Simulation summary

Task: estimate the r²SCAN result for NiPtSn2 (P-3m1, no. 164).
Answer: closest Ni–Pt contact distance 2.62 angstrom and closest Ni–Sn contact distance 2.63 angstrom

Q: What does r²SCAN+rVV10 give for Ce2BiSbTe2 (P-4m2)?
A: The closest Bi–Sb contact distance is 3.12 angstrom and the closest Ce–Te contact distance is 3.23 angstrom.

Q: What does r²SCAN give for MgZnW2N4 (P-3m1, no. 164)?
A: The closest W–N contact distance is 2.12 angstrom, the closest Mg–N contact distance is 2.19 angstrom and the closest Zn–N contact distance is 2.20 angstrom.

Task: estimate the r²SCAN+rVV10 result for Ba2Mg2Bi3 (C2/m, no. 12).
Answer: closest Mg–Bi contact distance 2.89 angstrom, first-neighbor distance r(Bi–Bi) 3.02 angstrom and closest Ba–Bi contact distance 3.52 angstrom

Task: estimate the r²SCAN result for Ta5W4Mn (P4/mmm).
Answer: closest Ta–Mn contact distance 2.71 angstrom and closest Ta–W contact distance 2.78 angstrom

Task: estimate the r²SCAN result for ScHf3N4 (Pm-3m).
Answer: closest Hf–N contact distance 2.26 angstrom and closest Sc–N contact distance 2.26 angstrom

Q: What does r²SCAN give for Dy3Al2 (P42/mnm)?
A: The first-neighbor distance r(Al–Al) is 2.75 angstrom and the closest Dy–Al contact distance is 3.06 angstrom.

Task: estimate the r²SCAN+U result for Ba3UHf2O9 (P-3m1, no. 164).
Answer: closest Hf–O contact distance 2.07 angstrom, closest U–O contact distance 2.23 angstrom and closest Ba–O contact distance 2.98 angstrom

Task: estimate the r²SCAN result for Hf2CrB6 (P6/mmm, no. 191).
Answer: first-neighbor distance r(B–B) 1.76 angstrom, closest Cr–B contact distance 2.44 angstrom and closest Hf–B contact distance 2.47 angstrom

Task: estimate the r²SCAN result for CuIn3 (Pnma, no. 62).
Answer: closest Cu–In contact distance 2.72 angstrom

Q: What does r²SCAN+rVV10 give for Ba3GeSe4 (Pmn2_1, no. 31)?
A: The closest Ge–Se contact distance is 2.52 angstrom and the closest Ba–Se contact distance is 3.25 angstrom.

Q: What does r²SCAN+rVV10 give for RbPa2S5 (Immm, no. 71)?
A: The closest Pa–S contact distance is 2.63 angstrom and the closest Rb–S contact distance is 3.43 angstrom.